First-principles data

Crystal, Symmetry, Theory, Hyperbolic window width [eV], Average interband ε₂ between 800 and 2500 nm
Ti₂Nb₅Mo₄, C2/m, r²SCAN, 0.00, 51
AuNb₂S₄, P3m1, r²SCAN+rVV10, 0.37, 2.4
La2Au3Ga, Imm2, r²SCAN, 0.00, 38
LaPtGa, P-6m2, r²SCAN, 0.00, 38
Ag₃SiSe₄, I-42m, r²SCAN+rVV10, 0.00, 7.2
CaZn₂Al, Cmcm, r²SCAN, 0.00, 30
Sr5CaAu6, Immm, r²SCAN, 0.00, 5.4
Y₂AuZn₂, C2/m, r²SCAN, 0.00, 45
Sr₂AgGa₅, Cmcm, r²SCAN, 0.00, 43
LaGaAl₂, Ama2, r²SCAN, 0.00, 38
DyNi4Si, Cmmm, r²SCAN, 0.00, 48
Y₃CoGe₇, Amm2, r²SCAN, 0.00, 43
La₆ZnAl₅, Cmmm, r²SCAN, 0.00, 31
AgZn6Ga5, Pmmm, r²SCAN, 0.00, 67
Sr₂Ir₂In₃, C2/m, r²SCAN, 0.00, 33
Pd5Ga3, Cmmm, r²SCAN, 0.00, 35